| compound | symmetry | functional | result |
|---|---|---|---|
| CuGeF6 | P-1 | SevenNet-l3i5 (machine-learned potential) | unit-cell volume 100.6 Å³; number of atoms in the cell 8 |
| Cs2TiBr6 | Fm-3m | r2SCAN+rVV10 | volume of the unit cell (Z = 4) 1197 Å³ |
| KRbGa2F6 | P1, triclinic | GGA-PBEsol | volume of the conventional unit cell 182.5 Å³; number of formula units Z 1 |
| tantalum phosphide | P-6m2, hexagonal | r²SCAN | cell volume V 31.56 Å³; number of atoms in the cell 2; volume per atom 15.78 Å³ |